[r2SCAN+U] orthorhombic copper(II) tantalate (Pmmm, orthorhombic), temperature: 300 (remark: without scattering by spins): r2SCAN+U BTE mean phonon thermal conductivity at 300 K neglecting phonon-isotope scattering = 9.37 W/(m·K)